First-principles data

r²SCAN predicts that Li3Nb7Pd2 (P4/mmm) has a conventional cell volume (Z = 1) of 205.6 Å³.
r²SCAN predicts that YAl4N5 (C2/m) has a unit cell volume of 197.2 Å³ and a number of formula units Z of 2.
DFT-LDA gives FeIrMn2 (Fm-3m) a unit cell volume (Z = 4) of 188.3 Å³.
GGA-PBE predicts that Pb7O4(BO3)Br3 (C2/c) (remark: it relaxed far from the starting structure) has a unit-cell volume (Z = 8) of 3348 Å³.
SCAN+rVV10 predicts that Ca4NiO6 (R-3c) has a unit cell volume (hexagonal axes) of 789.9 Å³ and a number of formula units Z of 6.
r²SCAN predicts that Ti4Ir4Si3Ge (Pm) has a unit cell volume (12 atoms) of 175.9 Å³ and a volume per atom of 14.66 Å³.
r²SCAN gives CuBe8Al7Si8N24 (P1) a volume of the conventional unit cell of 433.9 Å³ and a number of formula units Z of 1.
GGA-PBE predicts that SiGeO4 (Pnc2) has a conventional cell volume of 104.4 Å³ and a number of atoms in the cell of 12.